With r²SCAN, we obtain for tetragonal PtNiHf4 (space group I422) a states at Fermi level with spin-orbit coupling of 0.81 per eV per atom and a cohesive energy with spin-orbit coupling of 6.21 eV/atom.
Calculations on rhombohedral La3Ba5Te8 (space group R-3m) with r2SCAN+rVV10 yield a states at Fermi level with spin-orbit coupling of 0.44 per eV per atom.
Calculations on cubic SnInV6 (space group Pm-3) with r²SCAN yield a states at Fermi level with spin-orbit coupling of 0.86 per eV per atom.
Calculations on monoclinic Sn2AuPtLa (space group P21/m) with r²SCAN yield a states at Fermi level with spin-orbit coupling of 0.35 per eV per atom.
Calculations on tetragonal FeHf4P (space group P4/mcc) with r²SCAN yield a states at Fermi level with spin-orbit coupling of 0.68 per eV per atom and a cohesive energy with spin-orbit coupling of 5.87 eV/atom.
With r²SCAN, we obtain for orthorhombic Ta2ZrC (space group Cmmm) a states at Fermi level with spin-orbit coupling of 0.56 per eV per atom and a cohesive energy with spin-orbit coupling of 7.54 eV/atom.
Calculations on PdRh2Te6 (space group C2/m) with r2SCAN+rVV10 yield a states at Fermi level with spin-orbit coupling of 0.37 per eV per atom.
Calculations on tetragonal Ag3TeS4 (space group I-42m) with r2SCAN+rVV10 yield a states at Fermi level with spin-orbit coupling of 0.42 per eV per atom.
Calculations on monoclinic Hf2Sc3N4 (space group C2/m) with r²SCAN yield a states at Fermi level with spin-orbit coupling of 0.31 per eV per atom and a cohesive energy with spin-orbit coupling of 6.67 eV/atom.
Calculations on trigonal AuAgF (space group P3m1) with r²SCAN yield a states at Fermi level with spin-orbit coupling of 0.13 per eV per atom.
Calculations on tetragonal Pt5Mg4Y (space group P4/mmm) with r²SCAN yield a states at Fermi level with spin-orbit coupling of 0.27 per eV per atom and a cohesive energy with spin-orbit coupling of 4.56 eV/atom.
Calculations on orthorhombic AlCrTa (space group Imma) with r²SCAN yield a states at Fermi level with spin-orbit coupling of 0.61 per eV per atom and a cohesive energy with spin-orbit coupling of 5.05 eV/atom.
Calculations on monoclinic RhAuTe4 (space group C2/m) with r2SCAN+rVV10 yield a states at Fermi level with spin-orbit coupling of 0.36 per eV per atom.
With r²SCAN, we obtain for monoclinic Hf3PuCe2N6 (space group C2/m) a states at Fermi level with spin-orbit coupling of 0.65 per eV per atom.
Calculations on orthorhombic Sn7Ru2Ba3 (space group Cmmm) with r²SCAN yield a states at Fermi level with spin-orbit coupling of 0.59 per eV per atom.
Calculations on tetragonal Pt2Sr2Ba (space group P4/mbm) with r²SCAN yield a states at Fermi level with spin-orbit coupling of 0.20 per eV per atom.
Calculations on triclinic MoW6V3 (space group P-1) with r²SCAN yield a states at Fermi level with spin-orbit coupling of 0.45 per eV per atom.
Calculations on Pt2GaCrO8 (space group Cmmm) with r²SCAN yield a states at Fermi level with spin-orbit coupling of 0.31 per eV per atom.
Calculations on hexagonal Al3PtLu3Si2 (space group P-62m) with r²SCAN yield a states at Fermi level with spin-orbit coupling of 0.36 per eV per atom and a cohesive energy with spin-orbit coupling of 5.12 eV/atom.
Calculations on monoclinic In2Pt2Sr (space group P21/m) with r²SCAN yield a states at Fermi level with spin-orbit coupling of 0.46 per eV per atom.
Calculations on monoclinic Pt2Ba3O7 (space group Cc) with r²SCAN yield a states at Fermi level with spin-orbit coupling of 0.24 per eV per atom.
Calculations on tetragonal Zn2Ir2Co2TiZr (space group P-4m2) with r²SCAN yield a states at Fermi level with spin-orbit coupling of 0.28 per eV per atom and a cohesive energy with spin-orbit coupling of 4.91 eV/atom.
With r²SCAN, we obtain for Hf3ZnGa3 (space group C2/m) a states at Fermi level with spin-orbit coupling of 0.40 per eV per atom.
Calculations on orthorhombic AuPt2IrBa8 (space group Cmmm) with r²SCAN yield a states at Fermi level with spin-orbit coupling of 0.35 per eV per atom.
Calculations on tetragonal Au13Mg3 (space group P4mm) with r²SCAN yield a states at Fermi level with spin-orbit coupling of 0.26 per eV per atom.
Calculations on tetragonal Co5MnHf2B2 (space group P4/mbm) with r²SCAN yield a states at Fermi level with spin-orbit coupling of 0.26 per eV per atom and a cohesive energy with spin-orbit coupling of 5.56 eV/atom.
Calculations on orthorhombic PtBa5 (space group Pmma) with r²SCAN yield a states at Fermi level with spin-orbit coupling of 0.92 per eV per atom.
With r²SCAN, we obtain for CuRhIrS4 (space group Imma) a states at Fermi level with spin-orbit coupling of 0.53 per eV per atom and a cohesive energy with spin-orbit coupling of 4.44 eV/atom.
Calculations on hexagonal Ni6TaTi (space group P-6m2) with r²SCAN yield a states at Fermi level with spin-orbit coupling of 0.43 per eV per atom and a cohesive energy with spin-orbit coupling of 5.34 eV/atom.
With r²SCAN, we obtain for Hf4RhAg (space group P4/mmm) a states at Fermi level with spin-orbit coupling of 0.51 per eV per atom.
Calculations on orthorhombic Bi3Au2Ca3 (space group Cmcm) with r2SCAN+rVV10 yield a states at Fermi level with spin-orbit coupling of 0.27 per eV per atom.
Calculations on tetragonal BiInPd6 (space group P4/mmm) with r²SCAN yield a states at Fermi level with spin-orbit coupling of 0.16 per eV per atom.